{"compound": "AgBiCr2O8", "space_group": "I-4", "system": "N(O) defect, Wyckoff position 8g (0.13, 0.74, 0.83)", "method": "r2SCAN with HSE06 band edges", "remark": "By its imaginary polar vibration the perfect crystal would distort at 0 K, and these numbers are for the undistorted form", "trap level Et − Ev (2+/3+) [eV]": 0.94, "trap depth Ec − Et (2+/3+) [eV]": 1.60}
{"compound": "Cu2ZrTe3", "space_group": "C2/m", "method": "r2SCAN + SOC", "remark": "The undoped crystal's own electrons and holes change the coefficient by 10 μV/K or more up to 10¹⁹ per cm³ at 300 K, up to 10²⁰ at 600 K and up to 10²⁰ at 900 K, and the second set's often at heavier doping and lower temperature too. Those values, of which some even have their sign reversed, hang on the overlap, and on giving electrons and holes the same relaxation time. r2SCAN can close a real gap. HSE06 gives these bands a gap of 0.19 eV", "intrinsic thermopower at room temperature [uV/K]": -5, "intrinsic thermopower at 600 K [uV/K]": -8, "intrinsic thermopower at 900 K [uV/K]": -11}
{"compound": "CrSbO5", "space_group": "C2/c", "method": "r2SCAN+U", "mean Cr on-site force constant [N/m]": 736, "mean Sb on-site force constant [N/m]": 516, "mean O on-site force constant [N/m]": 251}
{"compound": "BaGa2As2O7", "space_group": "R32", "method": "r2SCAN", "shear modulus [GPa]": 20, "modulus of elasticity [GPa]": 55}
{"compound": "ordered Hg0.25Cd0.75S", "space_group": "P-43m", "method": "r2SCAN+rVV10", "average Hg vibrational frequency ωav [cm^-1]": 57, "average Cd vibrational frequency ωav [cm^-1]": 99, "average S vibrational frequency ωav [cm^-1]": 249}
{"compound": "LaCeCu2O2Te2", "space_group": "P4mm", "method": "r2SCAN", "basal-plane hole effective mass [m_e]": 9.7}
{"compound": "Rh5Ir", "space_group": "Amm2", "method": "r2SCAN", "formation enthalpy [eV per atom]": 0.04}
{"compound": "Ge10Si10Sb23Te57 glass", "method": "a learned potential", "volumetric mass density [g/cm^3]": 5.339, "total atomic number density [atoms/nm³]": 29.014, "average coordination number": 2.908}
{"compound": "Al2Si9C9O4", "space_group": "P3m1", "method": "r2SCAN+rVV10", "formation enthalpy [eV per atom]": -1.03}
{"compound": "InAl2N3", "space_group": "P3m1", "system": "at 1.5 GPa", "method": "DSH", "calculated band gap [eV]": 2.71}
{"compound": "In3Ga4As7", "space_group": "R3m", "method": "PET-OMat-S+D3(BJ) (machine-learned potential)", "softest optical mode frequency at q = 0 (negative if unstable) [cm^-1]": 25.46, "average lattice thermal conductivity at room temperature [W/(m K)]": 11.61, "phonon thermal conductivity perpendicular to the c-axis at room temperature [W/(m K)]": 12.56, "κph ∥ c at room temperature [W/(m K)]": 9.703, "mean κ_lat of the monoisotopic crystal at room temperature [W/(m K)]": 11.68}
{"compound": "DyOBr", "space_group": "P4/nmm", "method": "r2SCAN", "shear modulus [GPa]": 24, "modulus of elasticity [GPa]": 57}